Q: What does DFT (PBEsol) give for orthorhombic magnesium zinc fluoride (Mg$_3$ZnF$_8$) in Cmmm?
A: The cell volume is 266.2 Å³, the number of formula units Z is 2 and the volume per atom is 11.09 Å³.

Task: estimate the PBE+D3(BJ) result for monoclinic TiPt$_3$SSe$_7$ in Pm.
Answer: cell volume (12 atoms) 242.3 Å³ and volume per atom 20.20 Å³

Q: What does r2SCAN+U give for Fe4Mo2O9 in P-1?
A: The unit cell volume (30 atoms) is 324.0 Å³ and the volume per atom is 10.80 Å³.

Task: estimate the DFT (PBE) result for monoclinic Sn$_2$STe in Cm.
Answer: volume of the conventional unit cell 232.0 Å³ and number of formula units Z 2

Task: estimate the rVV10 result for wurtzite InN.
Answer: unit cell volume (4 atoms) 65.49 Å³

Task: estimate the DFT (r2SCAN) result for monoclinic Sr$_4$Br$_3$Cl$_5$ in Pm.
Answer: cell volume V (12 atoms) 386.7 Å³ and volume per atom 32.22 Å³

Q: What does vdW-DF-cx give for KLaSn2O6 in P4/mmm?
A: The unit cell volume is 138.5 Å³ and the number of formula units Z is 1.

Task: estimate the r2SCAN+U result for rhombohedral Na$_2$Ni$_2$C$_6$O$_{15}$ in R-3c.
Answer: conventional cell volume (hexagonal axes, Z = 6) 1760 Å³